Ni4CoTh (R-3m) was studied in DFT (r2SCAN), where its unit-cell volume (hexagonal axes) equals 746.8 Å³, its number of formula units Z equals 9 and its volume per atom equals 13.83 Å³.
UFeGa5 (P4/mmm) was studied in DFT-PBEsol, where its unit-cell volume (Z = 1) equals 116.3 Å³.